DFT results

Crystal, Space group, Theory, Remark, Electrical resistivity at 300 K [μΩ-cm]
Hf4Al3, P6/mmm, GGA-PBEsol, doubtful: two programs disagree under PBEsol, 22
ordered Hf0.5Zr0.5C, No. 166, PBEsol + SOC, -, 15
NiPo, P63/mmc, r2SCAN meta-GGA, -, 14
Nb4CN3, No. 164, r2SCAN meta-GGA, -, 28
NdNiSi2, No. 63, r2SCAN meta-GGA, -, 20
MoAgNi2, I-4m2, r2SCAN meta-GGA, -, 30
Sc3Sb2Te, P63/mmc, r2SCAN meta-GGA, -, 28
Nb6MoPt, No. 200, r2SCAN meta-GGA, -, 50
BaLu2Ag3, No. 123, GGA-PBEsol, -, 22
Ta2WGeSi5, No. 5, r2SCAN meta-GGA, -, 36